Simulation summary

Within r²SCAN, monoclinic Ba3SrRu2O9 [C2/c, no. 15] is found to have a vibrational entropy (50 K) of 51 J/(mol K), a vibrational entropy (100 K) of 136 J/(mol K), a vibrational entropy (200 K) of 285 J/(mol K), a vibrational entropy (298 K) of 399 J/(mol K), a vibrational entropy (600 K) of 633 J/(mol K) and a vibrational entropy (1000 K) of 818 J/(mol K).
Within PBEsol+DMFT, FeB-type manganese monoboride (MnB) [Pnma, no. 62] (ε_[010] = -1.5%, uniaxial) is found to have an electronic heat capacity coefficient γ of 16.460 mJ/(mol K²). Experimentally, unstrained MnB (Pnma) has a Sommerfeld coefficient of 5.48 mJ/(mol K²).
BaY3InSi2 [Pm] was studied in PET-OMat, harmonic, at constant volume, on a structure that the potential relaxed and DFT didn't, where its harmonic heat capacity at 298 K by a learned potential equals 166.6 J/(mol K).
Ca2InGe [P21/m] was studied in r²SCAN, where its energy above hull equals 30 meV/atom, its cohesive energy equals 3.26 eV/atom, its states at Fermi level equals 0.38 per eV per atom, its unenhanced Sommerfeld coefficient equals 3.56 mJ/(mol K²) and its density equals 3.98 g/cm³.
A slab cut parallel to the (11-20) plane of V2IrC (≈7-Å-thick layer with the outermost Ir substituted by Ru, indices in the ordered crystal's lattice basis) was studied in PBEsol+DMFT, where its electronic heat capacity coefficient γ equals 10.844 mJ/(mol K²).
Within r²SCAN, hexagonal Sc4AuGeC2 [P-6m2, no. 187] is found to have an energy above hull of 55 meV/atom, a cohesive energy of 5.56 eV/atom, a states at Fermi level of 0.33 per eV per atom, an unenhanced Sommerfeld coefficient of 6.32 mJ/(mol K²), a density of 5.89 g/cm³ and a formation energy with spin-orbit coupling of -0.729 eV/atom.
tetragonal Ca2Zn3AlGe4 [P-4m2, no. 115] was studied in r²SCAN, where its energy above hull equals 59 meV/atom, its cohesive energy equals 3.12 eV/atom, its states at Fermi level equals 0.16 per eV per atom, its unenhanced Sommerfeld coefficient equals 3.7 mJ/(mol K²) and its density equals 5.05 g/cm³.
Within r²SCAN, monoclinic Na3Al(HPO4)(PO4)(OH) [C2/m, no. 12] is found to have an isochoric heat capacity (50 K) of 39 J/(mol K), an isochoric heat capacity (100 K) of 107 J/(mol K), an isochoric heat capacity (200 K) of 207 J/(mol K), an isochoric heat capacity (298 K) of 267 J/(mol K), an isochoric heat capacity (600 K) of 354 J/(mol K) and an isochoric heat capacity (1000 K) of 388 J/(mol K).